Simulation summary

Within optB88-vdW, Pb7Bi2 (P-31m) (remark: doubtful: the k-mesh, or the interpolation on it, may be too coarse) is found to have a density of states N(E) averaged over approximately E_F ± 0.2 eV of 0.614 states/eV per atom.